First-principles data

Task: estimate the r2SCAN+U+rVV10 result for the rubidium vanadium bromide RbVBr$_{3}$ (space group P$\bar{3}$c1, no. 165).
Answer: principal EFG component V$_{zz}$ at the Rb site 1.55 ×10²¹ V/m², η$_{Q}$(Rb) 0.13, size of the Rb NMR quadrupolar coupling C$_{Q}$ 5.01 MHz and position of the highest-frequency peak in the rubidium NQR spectrum 2.51 MHz

Task: estimate the DFT-r2SCAN result for the lithium magnesium tin chloride Li$_{2}$MgSnCl$_{6}$ (space group R3, no. 146).
Answer: principal EFG component V$_{zz}$ at the Mg site 0.054 ×10²¹ V/m², η$_{Q}$(Mg) 0.00, size of the Mg NMR quadrupolar coupling C$_{Q}$ 0.259 MHz, position of the highest-frequency peak in the magnesium NQR spectrum 0.078 MHz, principal EFG component V$_{zz}$ at the Sn site 1.34 ×10²¹ V/m² and η$_{Q}$(Sn) 0.00

Q: What does r2SCAN+rVV10 give for Ba$_{6}$GeP$_{2}$ (space group C2/m, no. 12)?
A: The principal EFG component V$_{zz}$ at the Ge site is -0.76 ×10²¹ V/m², the η$_{Q}$(Ge) is 0.31, the size of the Ge NMR quadrupolar coupling C$_{Q}$ is 3.62 MHz, the position of the highest-frequency peak in the germanium NQR spectrum is 0.599 MHz, the principal EFG component V$_{zz}$ at the P site is -0.62 ×10²¹ V/m² and the η$_{Q}$(P) is 0.62.

Task: estimate the DFT-r2SCAN result for CaAgAu$_{4}$In$_{2}$ intermetallic (space group R$\bar{3}$m, no. 166).
Answer: principal EFG component V$_{zz}$ at the Ca site 0.04 ×10²¹ V/m², principal EFG component V$_{zz}$ at the Ag site 0.49 ×10²¹ V/m², η$_{Q}$(Ag) 0.00, principal EFG component V$_{zz}$ at the In site 8.62 ×10²¹ V/m², η$_{Q}$(In) 0.00 and size of the In NMR quadrupolar coupling C$_{Q}$ 161 MHz

Q: What does r2SCAN+rVV10 give for the potassium thallium vanadium sulfide KTl$_{2}$VS$_{4}$ (space group Pmn2$_{1}$, no. 31)?
A: The principal EFG component V$_{zz}$ at the K site is 0.87 ×10²¹ V/m², the η$_{Q}$(K) is 0.77, the size of the K NMR quadrupolar coupling C$_{Q}$ is 1.27 MHz, the position of the highest-frequency peak in the potassium NQR spectrum is 0.697 MHz, the principal EFG component V$_{zz}$ at the Tl site is -15.6 ×10²¹ V/m² and the η$_{Q}$(Tl) is 0.34.

Task: estimate the r2SCAN+rVV10 result for the calcium silver telluride CaAg$_{3}$Te$_{3}$ (space group R$\bar{3}$, no. 148).
Answer: principal EFG component V$_{zz}$ at the Te site 5.36 ×10²¹ V/m² and η$_{Q}$(Te) 0.77

Q: What does r2SCAN+U give for CuMn(SeO4)2 (space group C2/m)?
A: The principal EFG component V$_{zz}$ at the Cu site is -17.8 ×10²¹ V/m², the η$_{Q}$(Cu) is 0.02, the size of the Cu NMR quadrupolar coupling C$_{Q}$ is 94.7 MHz, the position of the highest-frequency peak in the copper NQR spectrum is 47.4 MHz, the principal EFG component V$_{zz}$ at the Mn site is -5.10 ×10²¹ V/m² and the η$_{Q}$(Mn) is 0.83.

Q: What does r2SCAN+U+rVV10 give for the barium manganese iodide Ba$_{2}$MnI$_{6}$ (space group P2$_{1}$/c, no. 14)?
A: The principal EFG component V$_{zz}$ at the Ba site is -3.54 ×10²¹ V/m², the η$_{Q}$(Ba) is 0.67, the size of the Ba NMR quadrupolar coupling C$_{Q}$ is 20.2 MHz, the position of the highest-frequency peak in the barium NQR spectrum is 10.8 MHz, the principal EFG component V$_{zz}$ at the Mn site is -2.12 ×10²¹ V/m² and the η$_{Q}$(Mn) is 0.95.

Task: estimate the r2SCAN+rVV10 result for C$_{12}$H$_{24}$CoN$_{18}$O$_{10}$ (space group P$\bar{1}$, no. 2).
Answer: principal EFG component V$_{zz}$ at the Co site -16.7 ×10²¹ V/m², η$_{Q}$(Co) 0.05, size of the Co NMR quadrupolar coupling C$_{Q}$ 169 MHz and position of the highest-frequency peak in the cobalt NQR spectrum 36.2 MHz

Task: estimate the r2SCAN+rVV10 result for Y2CBr2 (space group P-3m1).
Answer: principal EFG component V$_{zz}$ at the Y site 0.68 ×10²¹ V/m², η$_{Q}$(Y) 0.00, principal EFG component V$_{zz}$ at the C site 0.19 ×10²¹ V/m², η$_{Q}$(C) 0.00, principal EFG component V$_{zz}$ at the Br site 4.48 ×10²¹ V/m² and η$_{Q}$(Br) 0.00

Task: estimate the DFT-r2SCAN result for Y$_{3}$ScRh$_{8}$ intermetallic (space group R3m, no. 160).
Answer: principal EFG component V$_{zz}$ at the Sc site -0.27 ×10²¹ V/m², η$_{Q}$(Sc) 0.00, size of the Sc NMR quadrupolar coupling C$_{Q}$ 1.45 MHz and position of the highest-frequency peak in the scandium NQR spectrum 0.311 MHz

Task: estimate the DFT-r2SCAN result for the barium rhodium silicide BaRh$_{5}$Si$_{3}$ (space group Cmcm, no. 63).
Answer: principal EFG component V$_{zz}$ at the Ba site 5.21 ×10²¹ V/m², η$_{Q}$(Ba) 0.65, size of the Ba NMR quadrupolar coupling C$_{Q}$ 29.7 MHz and position of the highest-frequency peak in the barium NQR spectrum 15.9 MHz

Q: What does DFT-r2SCAN give for Sr$_{4}$CaMn$_{2}$O$_{6}$S$_{2}$ (space group P$\bar{4}$m2, no. 115)?
A: The principal EFG component V$_{zz}$ at the Ca site is -3.36 ×10²¹ V/m², the η$_{Q}$(Ca) is 0.00, the size of the Ca NMR quadrupolar coupling C$_{Q}$ is 3.31 MHz, the position of the highest-frequency peak in the calcium NQR spectrum is 0.710 MHz, the principal EFG component V$_{zz}$ at the Mn site is -3.28 ×10²¹ V/m² and the η$_{Q}$(Mn) is 0.02.

Task: estimate the DFT-r2SCAN result for NiRu2 (space group Cmcm).
Answer: principal EFG component V$_{zz}$ at the Ni site -1.23 ×10²¹ V/m², η$_{Q}$(Ni) 0.38, size of the Ni NMR quadrupolar coupling C$_{Q}$ 4.83 MHz, position of the highest-frequency peak in the nickel NQR spectrum 2.47 MHz, principal EFG component V$_{zz}$ at the Ru site 1.98 ×10²¹ V/m² and η$_{Q}$(Ru) 0.18

Task: estimate the DFT-r2SCAN result for the zinc manganese chromium sulfide ZnMnCrS$_{4}$ (space group Imma, no. 74).
Answer: principal EFG component V$_{zz}$ at the Zn site 0.65 ×10²¹ V/m², η$_{Q}$(Zn) 0.45, size of the Zn NMR quadrupolar coupling C$_{Q}$ 1.93 MHz, position of the highest-frequency peak in the zinc NQR spectrum 0.557 MHz, principal EFG component V$_{zz}$ at the Mn site -0.54 ×10²¹ V/m² and η$_{Q}$(Mn) 0.56

Q: What does r2SCAN+rVV10 give for C8H16FeN4Na2O4S2 (space group P21/c)?
A: The principal EFG component V$_{zz}$ at the Fe site is 12.0 ×10²¹ V/m², the η$_{Q}$(Fe) is 0.12, the principal EFG component V$_{zz}$ at the S site is -12.3 ×10²¹ V/m², the η$_{Q}$(S) is 0.55, the size of the S NMR quadrupolar coupling C$_{Q}$ is 20.6 MHz and the position of the highest-frequency peak in the sulfur NQR spectrum is 10.8 MHz.

Task: estimate the DFT-r2SCAN result for Li$_{4}$SbS$_{4}$ (space group Cmcm, no. 63).
Answer: principal EFG component V$_{zz}$ at the Sb site 3.72 ×10²¹ V/m², η$_{Q}$(Sb) 0.63, size of the Sb NMR quadrupolar coupling C$_{Q}$ 48.9 MHz and position of the highest-frequency peak in the antimony NQR spectrum 13.8 MHz

Task: estimate the r2SCAN+U result for pyrochlore Hg$_{2}$Ni$_{2}$SF$_{6}$.
Answer: principal EFG component V$_{zz}$ at the Ni site 0.094 ×10²¹ V/m², size of the Ni NMR quadrupolar coupling C$_{Q}$ 0.367 MHz, position of the highest-frequency peak in the nickel NQR spectrum 0.193 MHz, principal EFG component V$_{zz}$ at the S site 0.00 ×10²¹ V/m² and principal EFG component V$_{zz}$ at the F site 6.67 ×10²¹ V/m²

Q: What does DFT-r2SCAN give for YSn$_{2}$ intermetallic (space group Cmcm, no. 63)?
A: The principal EFG component V$_{zz}$ at the Y site is -0.79 ×10²¹ V/m² and the η$_{Q}$(Y) is 0.69.

Q: What does DFT-r2SCAN give for CoPt6Cu (space group P4/mmm)?
A: The principal EFG component V$_{zz}$ at the Co site is -0.74 ×10²¹ V/m², the η$_{Q}$(Co) is 0.13, the size of the Co NMR quadrupolar coupling C$_{Q}$ is 7.56 MHz and the position of the highest-frequency peak in the cobalt NQR spectrum is 1.62 MHz.

Q: What does DFT-r2SCAN give for NaLiBaGeS4 (space group I-4)?
A: The principal EFG component V$_{zz}$ at the Na site is 1.69 ×10²¹ V/m², the η$_{Q}$(Na) is 0.00, the size of the Na NMR quadrupolar coupling C$_{Q}$ is 4.26 MHz, the position of the highest-frequency peak in the sodium NQR spectrum is 2.13 MHz, the principal EFG component V$_{zz}$ at the Li site is 0.175 ×10²¹ V/m² and the η$_{Q}$(Li) is 0.00.

Task: estimate the DFT-r2SCAN result for the neodymium rhodium germanide Nd$_{3}$Rh$_{4}$Ge$_{13}$ (space group Pm$\bar{3}$n, no. 223).
Answer: principal EFG component V$_{zz}$ at the Rh site 3.89 ×10²¹ V/m² and η$_{Q}$(Rh) 0.00

Q: What does DFT-r2SCAN give for LaSc2Co (space group P4/mmm)?
A: The principal EFG component V$_{zz}$ at the La site is -19.1 ×10²¹ V/m², the η$_{Q}$(La) is 0.00, the size of the La NMR quadrupolar coupling C$_{Q}$ is 95.2 MHz, the position of the highest-frequency peak in the lanthanum NQR spectrum is 20.4 MHz, the principal EFG component V$_{zz}$ at the Sc site is 0.35 ×10²¹ V/m² and the η$_{Q}$(Sc) is 0.00.

Task: estimate the DFT-r2SCAN result for the barium magnesium palladium antimonide Ba$_{2}$MgPd$_{4}$Sb$_{3}$ (space group P$\bar{4}$m2, no. 115).
Answer: principal EFG component V$_{zz}$ at the Ba site -2.36 ×10²¹ V/m², η$_{Q}$(Ba) 0.65, size of the Ba NMR quadrupolar coupling C$_{Q}$ 13.5 MHz, position of the highest-frequency peak in the barium NQR spectrum 7.20 MHz, principal EFG component V$_{zz}$ at the Mg site 1.33 ×10²¹ V/m² and η$_{Q}$(Mg) 0.00

Q: What does DFT-r2SCAN give for La(BH4)3 (space group Fm-3c)?
A: The principal EFG component V$_{zz}$ at the La site is 0.00 ×10²¹ V/m², the principal EFG component V$_{zz}$ at the B site is -0.152 ×10²¹ V/m², the η$_{Q}$(B) is 0.00, the size of the B NMR quadrupolar coupling C$_{Q}$ is 0.149 MHz, the position of the highest-frequency peak in the boron NQR spectrum is 0.075 MHz and the principal EFG component V$_{zz}$ at the H site is 1.74 ×10²¹ V/m².

Task: estimate the DFT-r2SCAN result for the yttrium hafnium zirconium nitride YHfZr$_{2}$N$_{4}$ (space group R3m, no. 160).
Answer: principal EFG component V$_{zz}$ at the Y site -3.87 ×10²¹ V/m², η$_{Q}$(Y) 0.00, principal EFG component V$_{zz}$ at the Hf site 3.13 ×10²¹ V/m², η$_{Q}$(Hf) 0.00, size of the Hf NMR quadrupolar coupling C$_{Q}$ 255 MHz and position of the highest-frequency peak in the hafnium NQR spectrum 54.6 MHz

Task: estimate the DFT-r2SCAN result for LaRuGa$_{2}$ intermetallic (space group Pnma, no. 62).
Answer: principal EFG component V$_{zz}$ at the La site 8.06 ×10²¹ V/m², η$_{Q}$(La) 0.98, size of the La NMR quadrupolar coupling C$_{Q}$ 40.1 MHz, position of the highest-frequency peak in the lanthanum NQR spectrum 7.71 MHz, principal EFG component V$_{zz}$ at the Ru site 5.69 ×10²¹ V/m² and η$_{Q}$(Ru) 0.38

Q: What does DFT-r2SCAN give for the scandium zirconium rhodium telluride Sc$_{3}$Zr$_{3}$RhTe$_{2}$ (space group P$\bar{6}$2m, no. 189)?
A: The principal EFG component V$_{zz}$ at the Sc site is -2.49 ×10²¹ V/m², the η$_{Q}$(Sc) is 0.14, the size of the Sc NMR quadrupolar coupling C$_{Q}$ is 13.3 MHz, the position of the highest-frequency peak in the scandium NQR spectrum is 2.84 MHz, the principal EFG component V$_{zz}$ at the Zr site is 4.83 ×10²¹ V/m² and the η$_{Q}$(Zr) is 0.84.

Q: What does DFT-r2SCAN give for ordered ZrGe$_{0.5}$Si$_{0.5}$Se (space group P$\bar{4}$m2, no. 115)?
A: The principal EFG component V$_{zz}$ at the Zr site is -0.45 ×10²¹ V/m², the η$_{Q}$(Zr) is 0.87, the size of the Zr NMR quadrupolar coupling C$_{Q}$ is 1.93 MHz, the position of the highest-frequency peak in the zirconium NQR spectrum is 0.521 MHz, the principal EFG component V$_{zz}$ at the Ge site is -13.1 ×10²¹ V/m² and the η$_{Q}$(Ge) is 0.00.

Task: estimate the DFT-r2SCAN result for Y$_{2}$Zn$_{6}$Al intermetallic (space group C2/m, no. 12).
Answer: principal EFG component V$_{zz}$ at the Y site 2.02 ×10²¹ V/m², η$_{Q}$(Y) 0.86, principal EFG component V$_{zz}$ at the Al site -1.28 ×10²¹ V/m², η$_{Q}$(Al) 0.19, size of the Al NMR quadrupolar coupling C$_{Q}$ 4.53 MHz and position of the highest-frequency peak in the aluminum NQR spectrum 1.35 MHz

Q: What does DFT-r2SCAN give for the barium copper plutonium sulfide Ba$_{2}$Cu$_{2}$PuS$_{5}$ (space group C2/m, no. 12)?
A: The principal EFG component V$_{zz}$ at the Ba site is -5.69 ×10²¹ V/m², the η$_{Q}$(Ba) is 0.68, the size of the Ba NMR quadrupolar coupling C$_{Q}$ is 32.5 MHz, the position of the highest-frequency peak in the barium NQR spectrum is 17.4 MHz, the principal EFG component V$_{zz}$ at the Cu site is 2.00 ×10²¹ V/m² and the η$_{Q}$(Cu) is 0.43.

Q: What does r2SCAN+rVV10 give for the cesium cobalt plutonium selenide CsCoPuSe$_{3}$ (space group Cmcm, no. 63)?
A: The principal EFG component V$_{zz}$ at the Cs site is 5.28 ×10²¹ V/m², the η$_{Q}$(Cs) is 0.83, the size of the Cs NMR quadrupolar coupling C$_{Q}$ is 0.438 MHz, the position of the highest-frequency peak in the cesium NQR spectrum is 0.087 MHz, the principal EFG component V$_{zz}$ at the Co site is -1.52 ×10²¹ V/m² and the η$_{Q}$(Co) is 0.78.